Within DFT-PBE, calcite-type BO3V is found to have a calculated electronic band gap of 0.00 eV.